Calculated properties

Formula & Symmetry & Method & Result \\
\hline
Na₂AgCuBr₆ & P1 & r2SCAN+rVV10 & unit cell volume (Z = 1) 262.7 Å³ \\
Ti₃Te₄ & R3̄ & PET-OMat-S (machine-learned potential) & unit cell volume (hexagonal axes) 1206 Å³; number of atoms in the cell 42 \\
NaIn & Fd-3m & GGA-PBE & volume of the unit cell (16 atoms) 415.3 Å³ \\
fluorite-type CoSi2 & Fm-3m & SevenNet-0 (machine-learned potential) & conventional cell volume (12 atoms) 154.2 Å³ \\